First-principles data

At the r2SCAN+rVV10 level, C9H7FO2S (space group P-1) shows a mean Bader charge (O) of -1.38 e, a mean Bader charge (S) of 2.63 e and a mean Bader charge (F) of -0.70 e. At the r²SCAN level, YAuOTe (space group Cmme, no. 67) shows a mean Bader basin volume (Y) of 14.1 Å³, a mean Bader basin volume (Au) of 22.1 Å³, a mean Bader basin volume (O) of 13.5 Å³ and a mean Bader basin volume (Te) of 34.2 Å³. At the r2SCAN+rVV10 with HSE06 band edges level, arsenic-site carbon in chalcopyrite CdSnAs2 (space group I-42d, no. 122) (in the growth that favours it most) shows a formation energy with Fermi level at valence band top (charge 0) of 3.00 eV and a formation energy with Fermi level at valence band top (charge -1) of 3.02 eV. At the r²SCAN level, Ba2Ir3O8 (space group R-3m, no. 166) shows a bulk modulus of 123 GPa. According to LDA, ordered Hf0.5Zr0.5C (space group P4/mmm, no. 123) has a density of states within about 0.2 eV of the Fermi level of 0.141 states/eV per atom. According to r²SCAN, LaYO3 (space group Ibca, no. 73) has a bulk over shear modulus of 2.56, a longitudinal sound speed of 6.07 km/s, a transverse sound speed of 3.08 km/s, a mean sound speed of 3.45 km/s, a Debye temperature of 402 K and a minimum lattice thermal conductivity of 1.0 W/(m K). According to the study of a defect (r2SCAN, against HSE06's band edges, with one trapped carrier's self-interaction removed), germanium-site titanium in BaGe4O9 (space group P321, no. 150) has a defect's formation energy in mid-gap, under the growth that favours it of 0.12 eV. According to r2SCAN+rVV10, RbAgBiBr6 (space group C2) has an electrons per atom (filled shells, Rb 4p) of 6.0, a band centre from the valence band top (filled shells, Rb 4p) of -9.47 eV, an electrons per atom (filled shells, Ag 4d) of 9.6, a band centre from the valence band top (filled shells, Ag 4d) of -3.24 eV, an electrons per atom (filled shells, Bi 6s) of 2.0 and a band centre from the valence band top (filled shells, Bi 6s) of -9.44 eV. At the HSE06 + SOC level, K2Mg5Sn3 (space group I4/mmm) shows a undoped Seebeck coefficient with scattering by density of states (300 K) of -26 μV/K, a undoped Seebeck coefficient with scattering by density of states (600 K) of -72 μV/K and a undoped Seebeck coefficient with scattering by density of states (900 K) of -90 μV/K. According to r²SCAN, Fe14ZnSi (space group P4/mmm, no. 123) has a site moments (Zn) of -0.09 μB and a site moments (Si) of -0.12 μB. At the HSE06 level, PtTcO4 (space group I4_1md, no. 109) shows a mean altermagnetic splitting in HSE06 of 0.117 eV. At the r²SCAN level, Y2CuP (space group Amm2, no. 38) shows a magnetisation of 0.13 T and a spin polarisation at Fermi level of 4 %. At the r2SCAN+rVV10 with HSE06 band edges level, the tungsten disilicide (101)/hexagonal molybdenum disulfide (0001) contact (remark: this method failed a lab check: a barrier's change between two metals on one substrate) shows an electron barrier of 0.919 eV and a hole barrier of 0.528 eV. At the HSE06 level, Fr2CuAgTiTe4 (space group C222, no. 21) shows a volume of 36.2 Å³/atom. According to r2SCAN + SOC, hole-type charge carriers in SrAlGeF (space group P4/nmm, no. 129) (remark: The undoped crystal's own electrons and holes change the coefficient by 10 μV/K or more up to 10²⁰ per cm³ at 300 K, up to 10²⁰ at 600 K and up to 10²¹ at 900 K, and the second set's often at heavier doping and lower temperature too. Those values hang on the overlap, and on giving electrons and holes the same relaxation time. r2SCAN can close a real gap. HSE06 gives these bands no gap) has a Seebeck coefficient at 900 K (doping 1e+18 per cm³) of 47 μV/K, a Seebeck coefficient at 900 K (doping 1e+19 per cm³) of 49 μV/K, a Seebeck coefficient at 900 K (doping 1e+20 per cm³) of 72 μV/K and a Seebeck coefficient at 900 K (doping 1e+21 per cm³) of 86 μV/K. According to r2SCAN shifted to the HSE06 gap, Na3Ca2PaO6 (space group C2/m) has a refractive index at 589 nm (perpendicular to the ab plane) of 1.75, a refractive index at 589 nm (along b) of 1.81 and a refractive index at 589 nm (along a) of 1.82. According to r²SCAN, TiWFe4 (space group F-43m, no. 216) has an absorption of a small sphere in water (400 to 700 nm) of 11 μm²/μm³ and an absorption of a small sphere in water (700 to 1350 nm) of 3.7 μm²/μm³. According to r²SCAN, CaMg2TeO6 (space group R3, no. 146) has a mean Bader basin volume (Ca) of 11.4 Å³, a mean Bader basin volume (Mg) of 4.8 Å³, a mean Bader basin volume (Te) of 8.7 Å³ and a mean Bader basin volume (O) of 14.5 Å³. According to r2SCAN+rVV10, PdCoO2(0001) on tantalum(V) nitride (001) (remark: this method failed a lab check: work of separation) has a work of separation of 3.43 J/m². According to r²SCAN, KCu2VS4 (space group Ama2, no. 40) has an elastic constant (C44) of 9.9 GPa, an elastic constant (C55) of 8.4 GPa and an elastic constant (C66) of 7.4 GPa. According to r2SCAN+U, MnTiMoO6 (space group P4_2nm, no. 102) has an electrons per atom (filled shells, Mn 3d) of 4.9, a band centre from the valence band top (filled shells, Mn 3d) of -3.82 eV, an electrons per atom (filled shells, Ti 3d) of 1.8, a band centre from the valence band top (filled shells, Ti 3d) of -4.35 eV, an electrons per atom (filled shells, Mo 4d) of 3.4 and a band centre from the valence band top (filled shells, Mo 4d) of -4.57 eV. According to HSE06, Cs2NpF6 (space group P-3m1) has a calculated band gap of 4.16 eV. According to r²SCAN, BaAu8Bi3 (space group P3m1, no. 156) has an electrons per atom (filled shells, Bi 6p) of 3.3 and a band centre from the Fermi level (filled shells, Bi 6p) of -3.18 eV. At the LAK level, LiVTe2 (space group P-6m2) shows a density of states within about 0.4 eV of the Fermi level of 0.557 states/eV per atom.